{"formula": "CaBiO5P", "sg": "#14", "xc": "r2SCAN+rVV10", "first-stage gravimetric O2 release capacity [%]": 2.1}